Calculated properties

1. cubic TiFe4In intermetallic (space group F-43m): PBEsol (remark: doubtful) average volume per atom 12.8 Å³ per atom
2. cubic PtSbS (space group P213), P = 6 GPa: vdW-DF2 average volume per atom 21.9 Å³ per atom
3. hexagonal NaGaAsH (space group P63mc): MACE-MPA-0 (machine-learned potential) average volume per atom 19.0 Å³ per atom
4. wurtz-stannite ZnAg2SiS4: r2SCAN+D3(BJ) average volume per atom 20.4 Å³ per atom